Simulation summary

Calculations on YZrF7 (P2_1) with r²SCAN yield a total spin moment of 0.00 μB per formula unit.